First-principles data

## Mg3Pd7As4 (C2/m, no. 12)
r2SCAN meta-GGA results
minimum Pd–As interatomic distance: 2.46 Å
minimum Mg–Pd interatomic distance: 2.77 Å
minimum Mg–As interatomic distance: 2.78 Å

## BaSnBi (Cmcm)
r²SCAN+rVV10 results
ΔHf: -0.7 eV per atom

## KAs4O6Br (P6/mmm), As 3d5/2 core level
HSE06 hybrid DFT results
binding energy EB (E_VBM = 0): 42.13 eV

## Co3Ga2Al2 (R-3m), (0001) surface, 12.8 Å film
HISS results
mean density of states in a window of roughly ±0.2 eV centred on EF: 0.558 states/eV per atom

## Ag2Ga2S3Se (R3m, no. 160), same cell size and shape as In2Ga2S3Se
BEEF-vdW results
mean density of states in a window of roughly ±0.2 eV centred on EF: 0.465 states/eV per atom

## BaScO2F (P4/mmm, no. 123)
PET-MAD-S 1.6 (machine-learned potential) results
V/N: 14 Å3/atom

## Na2PbSiSe4 (I-42m)
MGGAC results
reciprocal of the direction-averaged inverse hole effective mass: 0.450 m0
median optical transition energy: 5.616 eV

## Nb10Si6B (P-31m)
r2SCAN meta-GGA results
calculated band gap: 0.0 eV

## YHf3F15 (P-1, no. 2)
r2SCAN meta-GGA results
V/N: 13 Å3/atom

## Ba2AlF7 (C2/c, no. 15)
r2SCAN meta-GGA results
modulus of rigidity: 17.6 GPa
modulus of elasticity: 47.7 GPa
lateral contraction ratio ν: 0.35
mass density: 4.52 g cm⁻³
B: 53.7 GPa
AU: 1.7

## NaScS2 (R-3m, no. 166)
the RPA on formation and cohesion (on r²SCAN's orbitals) results
random-phase-approximation (RPA) formation energy: -2.036 eV per atom
cohesive energy E_coh from ACFDT-RPA: 4.64 eV per atom

## Al2TeO6 (P42/mnm), at 300 K
r2SCAN meta-GGA results
κL: 33 W/(m K)
lattice thermal conductivity κ_pure of isotopically pure material: 34 W/(m K)
lattice thermal conductivity at a grain size of 100 nm: 17 W/(m K)
thermal diffusivity due to phonons: 12 mm²/s
CV: 2.82 MJ/(m³ K)
anharmonic phonon line width in % of frequency (heat-capacity-weighted average): 0.61